Computed values

According to hybrid DFT (HSE06), Fe on Si's site in amorphous HfSiO4 (mean over sites) (remark: this method failed its lab check; a learned potential made the glass; only 2 of 6 sites gave a value) has an effective correlation energy U for charge state 0 of 1.22 eV.